DFT results

PBEsol gives As<sub>2</sub>Ga<sub>6</sub>PSb<sub>3</sub> (P1) (remark: doubtful: it relaxed to a cell whose proportions differ from the given one's by over 8%) a cell volume V (Z = 1) of 300.8 Å³ and a volume per atom of 25.07 Å³.